1. ε-Ag3Sn, (100) in-plane biaxial strain of -1%: r²SCAN longest distance from Sn to its first shell of neighbours 3.007 Å, strain normal to the (100) plane 1.136 %
2. WSnO4 (Pnna): HSE longest distance from Sn to its first shell of neighbours 2.377 Å
3. ottemannite Sn2S3 (Pnma), -1% biaxial strain in the (001) plane: r²SCAN+rVV10 longest distance from Sn to its first shell of neighbours 3.409 Å, strain normal to the (001) plane 1.134 %
4. Pb2CdSnTe4 (Cccm), -1.6% uniaxial strain along [100]: r²SCAN longest distance from Sn to its first shell of neighbours 3.179 Å, mean transverse strain 0.488 %